Computed values

Calculations on tetragonal LiMn₂VS₄ (space group I4̄2m) with PBE yield a unit cell volume of 326.7 Å³ and a number of atoms in the cell of 16.
Calculations on trigonal Cd₅HgS₆ (space group P31m) with PBEsol yield a unit cell volume (12 atoms) of 297.8 Å³.
With r2SCAN+rVV10, we obtain for beta-gallium oxide a unit cell volume of 208.4 Å³ and a number of atoms in the cell of 20.
With PET-MAD-S 1.6 (machine-learned potential), we obtain for C40 NbSi2 (space group P6422) a unit cell volume of 130.3 Å³ and a number of formula units Z of 3.
Calculations on Ca2MgGe2 (space group C2/m) with r²SCAN yield a unit cell volume (20 atoms) of 480.0 Å³.
Calculations on proustite (silver thioarsenite) with PBEsol yield a unit cell volume (hexagonal axes) of 859.2 Å³ and a number of atoms in the cell of 42.
With MS2, we obtain for InSnBi (space group F-43m) a unit cell volume (Z = 4) of 388.2 Å³.
With LDA, we obtain for cubic MgPdAs (space group F4̄3m) a unit cell volume of 211.9 Å³ and a number of atoms in the cell of 12.
Calculations on orthorhombic La₃AlSi₂ (space group Pnma) with r²SCAN yield a unit cell volume (24 atoms) of 651.1 Å³.
With MACE-MPA-0 (machine-learned potential), we obtain for tetragonal BaCaHf₂O₆ (space group P4/mmm) a unit cell volume of 143.2 Å³, a number of formula units Z of 1 and a volume per atom of 14.32 Å³.
With r2SCAN+rVV10, we obtain for orthorhombic ZnYGaSn (space group Pmmm) a unit cell volume (Z = 1) of 82.12 Å³.
Calculations on Li11Cd7Sn2As8 (space group P-4m2) with r2SCAN+rVV10 yield a unit cell volume of 567.3 Å³ and a number of formula units Z of 1.